Computed values

Task: estimate the r²SCAN result for AlGe (P21/c, No. 14).
Answer: magnetic moment 0.00 μB/formula unit

Q: What does r²SCAN give for Ti4Nb2N7 (P-4m2, No. 115)?
A: The net magnetic moment per formula unit is 0.00 μB.

Q: What does r²SCAN give for SrMoO4 (I222, No. 23)?
A: The total spin moment per formula unit is 0.00 μB.

Task: estimate the r²SCAN result for Cr3Mn2ZnSi9 (I4mm, No. 107).
Answer: net magnetic moment 0.00 μB/formula unit

Q: What does rVV10 give for α-MnAs?
A: The magnetic moment per formula unit is 2.9 μB.

Task: estimate the r²SCAN result for KNaNbOF5 (Pna21, No. 33).
Answer: total spin moment 0.00 μB per formula unit

Q: What does r2SCAN+rVV10 give for Mn7As3 (P4, No. 75)?
A: The net magnetic moment is 1.63 μB/formula unit.

Task: estimate the optB86b-vdW result for AlB2-type TaB2 (P6/mmm).
Answer: magnetic moment per formula unit 0.00 μB